Calculated properties

Q: What does PBEsol give for NbFeP [F-43m] (on the lattice of NbFeAs)?
A: The computed direct gap Eg,dir is 1.183 eV.

Q: What does HSE06+SOC give for electron carriers in Rh2O3(III)-type In2O3?
A: The Seebeck coefficient at 900 K and a carrier concentration of 1e+18 cm⁻³ is -433 μV K⁻¹, the Seebeck coefficient at 900 K and a carrier concentration of 1e+19 cm⁻³ is -241 μV K⁻¹ and the Seebeck coefficient at 900 K and a carrier concentration of 1e+20 cm⁻³ is -85 μV K⁻¹.

Q: What does r2SCAN give for tetragonal Cr5B2As [I4/mcm]?
A: The plasma frequency is 1.94 eV, the Fermi-surface rms average of vF is 1.59 ×10⁵ m/s, the product of resistivity and mean free path is 23.2 ×10⁻¹⁶ Ω m², the lowest Drude plasma frequency is 1.61 eV, the plasma frequency along the direction where it is highest is 2.09 eV and the electrical resistivity times electron mean free path (ρ·λ) for transport along the best axis is 20.1 ×10⁻¹⁶ Ω m².

Task: estimate the r2SCAN result for cubic Ba2InRuO6 [Fm-3m].
Answer: largest local spin moment inside an integration sphere 1.56 Bohr magnetons

Task: estimate the r2SCAN result for InAl2N3 [Cmc21] (remark: signs depend on the cell's orientation).
Answer: r33^el -0.20 pm/V, r13^el 0.12 pm/V, r51^el 0.11 pm/V, r23^el -0.34 pm/V and r42^el -0.32 pm/V

Task: estimate the PBEsol result for a rhombohedral SmTlS2(11-20) slab [R-3m] (4.1 Å thick film).
Answer: average nearest-neighbor distance ⟨dNN⟩ 2.702 Å, separation of the film's two opposite outermost atomic planes 2.037 Å and smallest interatomic separation 2.640 Å

Q: What does r2SCAN give for hexagonal Mn3Sn [P63/mmc]?
A: The linear strain along a (%) per 1% increase in volume is 0.36 and the percentage change in lattice constant c for a volume change of 1% is 0.29.

Q: What does r2SCAN give for orthorhombic La4Ni3Ir [Pmm2]?
A: The ΔEf is -0.41 eV per atom.

Task: estimate the MACE-MPA-0+D3(BJ) (machine-learned potential) result for tetragonal RbCdPO4 [I-4].
Answer: lowest q = 0 optical phonon frequency ν_opt (minus sign if imaginary) -32.21 cm^-1

Task: estimate the r2SCAN result for the (101) surface of BaCd4Ge3 [P4/mmm].
Answer: vacuum work function 2.97 eV

Q: What does HSE06 give for LaSe2I2 [P-1]?
A: The computed energy band gap of an isolated layer is 2.17 eV.

Q: What does r2SCAN give for a monoclinic Cs4Rb2O(001) slab [P21/m] (remark: perhaps lowered by a distortion)?
A: The surface energy γ is 0.07 J/m^2.

Q: What does HSE06 give for a C–Li defect pair (C_O–Li_i) in α-quartz SiO2 [P3221]?
A: The pair binding energy (positive if bound) for C_O^1- + Li_i^1+ ⇌ (C_O-Li_i)^0 is 1.70 eV and the pair binding energy (positive if bound) for C_O^2- + Li_i^1+ ⇌ (C_O-Li_i)^1- is 3.05 eV.

Task: estimate the r2SCAN result for tetragonal Hf2Pd2In [P4/mbm].
Answer: real dielectric function ε1(633 nm) 3.7 and imaginary dielectric function ε2(633 nm) 18

Task: estimate the HSE06+SOC result for triclinic Cu2InAlSe3S [P1].
Answer: undoped electrical conductivity over relaxation time at 900 K 0.00040 ×10¹⁸ per Ω m s

Q: What does r2SCAN+rVV10 give for monoclinic Sr6SbP2Cl3 [C2/m]?
A: The energy above hull (E_hull) is 57 meV per atom, the cohesive energy is 4.04 eV per atom, the mass density is 3.62 g/cm3 and the formation energy with SOC is -1.917 eV per atom.

Task: estimate the r2SCAN+rVV10 shifted to the HSE06 gap result for BaAgSb [P-6m2].
Answer: computed optical absorption onset relative to Eg 0.72 eV, photon energy at which the direct absorption coefficient reaches 10 μm⁻¹ 1.91 eV, absorption coefficient at 589 nm from direct transitions 19 per μm and ideal solar cell efficiency for a 0.5 μm thick absorber with direct absorption only 9.6 %

Q: What does HSE06 give for La3NiAl2O9 [P321]?
A: The computed bandgap Eg for a single spin orientation is 4.05 eV.

Task: estimate the r2SCAN result for hexagonal Nb5N6 [P63/mcm].
Answer: elastic constant C11 509 GPa, elastic constant C12 190 GPa, elastic constant C13 163 GPa, elastic constant C33 544 GPa and elastic constant C44 158 GPa

Q: What does MACE-MPA-0 (machine-learned potential) give for tetragonal CaZrN2 [P4/nmm]?
A: The ΔEf is -1.36 eV per atom.

Task: estimate the r2SCAN+rVV10 result for HgI2 on WSi2N4.
Answer: interlayer binding energy per unit area 12.29 meV/Å^2, interlayer spacing 3.494 Å and interfacial dipole 0.09 eV

Task: estimate the PBEsol result for Tl2PdClBr3 [Amm2] (remark: doubtful).
Answer: mean clamped-ion dielectric constant 4.674 and n∞ (orientational average) 2.162

Task: estimate the r2SCAN result for orthorhombic LaGe2 [Cmcm].
Answer: mass density 6.30 g/cm3, energy relative to competing phases 116 meV per atom, cohesive energy 4.54 eV per atom and electronic density of states at the Fermi level N(EF) 0.50 per eV per atom
Measurements on LaGe2 (α-ThSi2 type, I41/amd) find a density of 7.059 g/cm³ (pycnometric).

Q: What does r2SCAN give for Rb5TcO4F2 [Amm2]?
A: The electron effective mass me* along the b direction is 0.63 m_0, the a-axis electron effective mass is 0.77 m_0 and the electron effective mass me* along the c direction is 0.80 m_0.

Q: What does r2SCAN+rVV10 give for a-Si–Al–O–N (38 at.% Si, 2.9 at.% Al, 16.5 at.% O and 42.6 at.% N) (remark: a learned potential made the glass; this method failed its lab check; its conductivities tend to be low)?
A: The Allen–Feldman (AF) thermal conductivity at T = 300 K is 1.35 W/m-K and the coefficient of thermal diffusivity at 300 K is 0.655 mm²/s.

Q: What does r2SCAN shifted to the HSE06 gap give for trigonal LiBa2CoH6 [P-3m1]?
A: The computed optical absorption onset relative to Eg is 0.25 eV, the photon energy at which the direct absorption coefficient reaches 10 μm⁻¹ is 2.46 eV, the absorption coefficient at 589 nm from direct transitions is 3.8 per μm and the ideal solar cell efficiency for a 0.5 μm thick absorber with direct absorption only is 21.7 %.

Task: estimate the r2SCAN with the coupling to phonons result for trigonal SrCa3Al3Si5 [P3m1].
Answer: electronic specific heat coefficient γ calculated with r2SCAN 17.59 mJ/(mol K²)

Task: estimate the r2SCAN+U result for tetragonal Cs2V4O9 [P42/m] (at T = 600 K).
Answer: median mean free path of heat carriers 1.2 nm, median heat-carrier speed 1.8 km/s and τ_median of heat-conducting phonons 0.69 ps

Q: What does r2SCAN give for the (101) surface of MgPd4Cu3 [P4/mmm] (ending in half a plane of MgCu over 2 Pd)?
A: The surface energy γ is 1.80 J/m^2.

Q: What does r2SCAN give for alpha-GaO(OH) [Pnma] (at 300 K)?
A: The lattice thermal conductivity along the a axis is 8.7 W/m-K, the κL along b is 18 W/m-K and the κ_lat (c axis) is 9.7 W/m-K.

Task: estimate the r2SCAN result for tetragonal URhIn5 [P4/mmm].
Answer: U spin moment magnitude (with SOC) 2.45 Bohr magnetons

Task: estimate the r2SCAN result for trigonal SrMgAg2Zn2 [P-3m1].
Answer: ε2 at 3 eV excluding the intraband (Drude) term 9.6 and ε2 at 5 eV excluding the intraband (Drude) term 3.0